Computed values

Formula & Space group & Case & Functional & Remark & Highest-frequency Γ mode without LO–TO splitting [cm⁻¹] \\
\hline
nickel monoboride (NiB) & Cmcm, #63 & +4.5% shear strain between [100] and [010] & DFT-HSE06 & without LO-TO splitting & 797 \\